Calculated properties

In8 N14 Sn3 Zn3 (P21, No. 4) by r²SCAN+rVV10 → density 6.80 g/cm³, energy above competing phases 6 meV/atom, cohesive energy 3.85 eV/atom